tetragonal ytterbium nickel borocarbide (space group #139) was studied in r2SCAN, where its formation energy equals -0.51 eV per atom.
Within r2SCAN, rhombohedral K2BeSnSb2 (space group #160) is found to have a formation energy of -0.39 eV per atom.